Task: estimate the r²SCAN result for Li2NbVS4 [P-6m2] (at the lattice parameters of Li2NbVSe4).
Answer: elastic constant C44 22.28 GPa, Poisson's ratio (Hill average) 0.167, longitudinal speed of sound in a polycrystal 5.218 km/s, transverse speed of sound in a polycrystal 3.298 km/s and elastic Debye temperature 414.7 K

Task: estimate the PBEsol+DMFT result for ordered MoVS0.5Te3.5 [P3m1].
Answer: largest lasting moment of a d shell in the paramagnet 0.735 μB, largest instantaneous moment of a d shell 2.003 μB and mass enhancement of the quasiparticles 1.618

Task: estimate the r²SCAN result for Fr4TcO5 [I4].
Answer: net moment 0.1 μB per atom

Task: estimate the r2SCAN+rVV10 result for CuCr2Te4 [Fd-3m].
Answer: shear modulus 22.7 GPa, Young's modulus 61.0 GPa, Poisson ratio 0.34, density 6.51 g/cm³, hydrostatic bulk modulus 65.1 GPa and universal anisotropy index 0.05
In the lab, it shows a density of 6.67 g/cm³ (spinel).